Simulation summary

formula & space group & case & method & bulk elastic modulus [GPa] \\
\hline
LaCu$_4$As$_2$ & P4$_2$/mnm, no. 136 & - & r²SCAN & 104 \\
Nb2RuN & P-6m2 & - & PET-OMat-S (machine-learned potential) & 243 \\
ordered RaSrSi$_{0.5}$Ge$_{0.5}$ & P$\bar{4}$m2, no. 115 & with the lattice vectors of Ba$_2$Sr$_2$SiGe & GGA-PBEsol & 27 \\
La4GePSe2 & P2/m & - & r2SCAN+rVV10 & 71 \\
ReC$_{12}$As$_3$N$_{12}$F$_{32}$ & P1, no. 1 & - & r²SCAN & 6 \\
NbSnBi & Fddd, no. 70 & - & r²SCAN & 101 \\
tetradymite Bi$_2$Te$_2$S & - & - & r2SCAN+D4 & 28 \\
Ti$_5$O$_9$ & P1, no. 1 & - & r2SCAN+U & 192 \\
Mg4ZnSTe2Se2 & P1 & - & SevenNet-l3i5 (machine-learned potential) & 41 \\
YIr$_3$Ga$_2$ & P6/mmm, no. 191 & - & r²SCAN & 195 \\
V$_5$RhPt$_4$ & P4/mmm, no. 123 & - & r²SCAN & 224 \\
Sr$_3$Mg$_5$Zn$_6$ & Immm, no. 71 & - & r²SCAN & 38 \\
IrTeF & P3m1, no. 156 & - & PET-MAD-S 1.6+D3(BJ) (machine-learned potential) & 65 \\
RhBi$_2$ & C2/m, no. 12 & - & r2SCAN+rVV10 & 50 \\
ScTcC$_2$ & R3m, no. 160 & - & r²SCAN & 262 \\
La8AuAl2 & C2/m & - & r²SCAN & 38 \\